First-principles data

crystal & space group & system & method & remark & result \\
\hline
hexagonal RbMgF$_3$ & - & fluorine monovacancy, 6h position, fractional coordinates 0.52, 0.04, 0.25 & r2SCAN with HSE06 band edges & further charges may be stable & charge-state transition level (+/0) referenced to the VBM 7.20 eV; donor ionization energy (+/0) 2.10 eV; acceptor ionization energy (0/-) 8.81 eV; charge-state transition level (0/-) under the CBM 0.49 eV \\
Cu5Zn & C2/m & - & DFT (r2SCAN) & - & optical absorption per unit volume of a small spherical particle in water between 400 and 700 nm 30 μm²/μm³; optical absorption per unit volume of a small spherical particle in water between 700 and 1350 nm 0.62 μm²/μm³ \\
Mn$_3$B$_4$ & Immm, orthorhombic & (112)-oriented surface, top layer B, then MnB & DFT (r2SCAN) & - & surface formation energy 2.21 J/m^2 \\
Ti$_3$Ir$_3$Al$_2$ & R3m, rhombohedral & - & DFT (r2SCAN) & - & bandgap pressure coefficient α$_P$ -5.2 meV/GPa; calculated dE_g/d ln V 1.08 eV; calculated derivative of the smallest direct gap with respect to ln V 0.20 eV; logarithmic derivative of the magnetic moment with respect to volume 0.46; bulk modulus B 207 GPa \\
Sc$_{12}$C$_5$O & C2/m, monoclinic & - & DFT (r2SCAN) & - & magnetization 0.041 T; spin polarization at E$_F$ 25 % \\
KNaPaBr$_6$ & P$\bar{3}$1c, trigonal & - & r2SCAN+rVV10 & - & energy above the ground-state hull 16 meV atom⁻¹; cohesive energy (E$_{coh}$) 3.77 eV per atom; crystallographic density D$_x$ 3.97 g/cc; ΔE$_f$ with SOC -1.791 eV per atom \\
Mg$_4$AgAl & I422, tetragonal & - & hybrid DFT (HSE06) & - & volume per atom 20.9 Å^3/atom \\
BaTi$_{0.5}$Ge$_{0.5}$O$_3$/Ba$_{0.5}$Sr$_{0.5}$TiO$_3$ heterojunction, strained to BaTi$_{0.5}$Ge$_{0.5}$O$_3$ (001) & - & - & a dielectric-dependent hybrid+SOC & this method failed a lab check: barrier for electrons & E$_c$(Ba$_{0.5}$Sr$_{0.5}$TiO$_3$) - E$_c$(BaTi$_{0.5}$Ge$_{0.5}$O$_3$) -0.874 eV \\